InSbCl₆ [P3] | r2SCAN+rVV10 | ΔE(VB1–VB2): 1.25 eV
CaNi₂RuO₆ [R3] | r²SCAN | Curie–Weiss temperature: -257 K
CuGeIrS4 [Imma], electrons | r2SCAN with spin–orbit coupling (remark: The undoped crystal's own electrons and holes change the coefficient by 10 μV/K or more up to 10¹⁸ per cm³ at 900 K, and the second set's often at heavier doping and lower temperature too. Those values hang on the gap, and on giving electrons and holes the same relaxation time. r2SCAN usually makes a gap too narrow. HSE06 gives these bands a gap of 1.37 eV) | largest ratio of power factor to scattering time at 300 K with a thermopower of at least 100 μV/K in magnitude: 3.1 ×10¹⁰ W/(m K² s) | largest ratio of power factor to scattering time at 600 K with a thermopower of at least 100 μV/K in magnitude: 12 ×10¹⁰ W/(m K² s)
cupric molybdate-III | r²SCAN | mean Cu on-site force constant: 190 N/m | mean Mo on-site force constant: 682 N/m | mean O on-site force constant: 244 N/m
Ga₀.₈₁₂₅Al₀.₁₈₇₅N–AlN heterointerface, strained to GaN (0001) | HSE06 with spin–orbit coupling (remark: this method failed a lab check: barrier for holes) | valence band discontinuity ΔEv (positive if higher in Ga0.8125Al0.1875N): 0.355 eV
Au₃VTe₄ [P4̄2m] | r²SCAN | crystallographic density Dx: 8.662 g/cm^3 | avg. NN distance rNN: 2.644 Å | lattice parameter along the a axis: 6.091 Å | cell parameter along the c axis: 5.954 Å | avg. NN distance at the V site (4 neighbors): 2.547 Å
RuTeSe [P213], temperature: 300, carriers: electrons, doping: 19 | AMSET in r2SCAN with spin-orbit coupling | AMSET-calculated electron mobility μe at 300 K: 458 cm² V⁻¹ s⁻¹ | n-type Seebeck coefficient S (10¹⁹ cm⁻³, 300 K, AMSET): -177 μV K⁻¹ | n-type PF_max at 300 K calculated with AMSET: 21.3 μW/(cm K²)
Cr3Si-type V₃Ni | r²SCAN | free-carrier plasma frequency: 2.52 eV | rms Fermi velocity ⟨v_F²⟩^(1/2): 1.81 ×10⁵ m/s | ρλ: 17.0 ×10⁻¹⁶ Ω m²
FeIr₃ [Pm3̄m] | r²SCAN | magnetic moment per atom: 0.00 μB per atom
PdTe2O5 [C2/c] | r2SCAN+rVV10 | electron effective mass: 2.60 m0
Ca₂CuO₂F₂ [I4/mmm], for T = 600 K | r²SCAN | median mean free path of heat carriers: 4.2 nm | κ-weighted median phonon speed: 3.9 km s⁻¹ | median relaxation time τ of the heat carriers: 1.1 ps
K₁₀O₃I₄ [I4/mmm] | r2SCAN+rVV10 | hull distance: 0.0 meV/atom | crystal binding energy relative to isolated atoms: 2.86 eV atom⁻¹ | crystallographic density Dx: 2.99 g/cm^3 | DFT+SOC formation energy: -1.469 eV atom⁻¹
amorphous Ta83La17 oxide | r2SCAN with HSE06's shift (remark: a learned potential made the glass) | calculated Tauc band gap: 4.837 eV | refractive index at 633 nm: 2.049
PbSn₂ZnS₄ [Cm] | GGA-PBEsol (remark: doubtful) | average ε∞: 12.59 | static refractive index n(0) averaged over directions: 3.548
CoCu₃Al₆ [P3m1] | phonons alone in r2SCAN, at 300 K | electron mean free path λ at 300 K (r2SCAN, with any SOC correction): 29.5 nm | phonon-limited electrical resistivity at 300 K: 6.41 μΩ-cm
Rb₂NaHoF₆ [I4/m], O atom occupying a F lattice site, Wyck. 4e, frac. coords [0, 0, 0.26] | r2SCAN with HSE06 band edges | zero-phonon transition energy for hole capture by the q = -1 defect: 4.71 eV | Franck–Condon shift for hole capture at charge -1: 1.74 eV | mean phonon energy ħω for hole capture at q = -1: 49 meV | S (Huang–Rhys, lower bound) for h⁺ capture at q = -1: 35.5 | classical barrier for nonradiative hole capture in charge state -1: 1.27 eV | vertical emission energy for radiative hole capture by the -1 state: 2.97 eV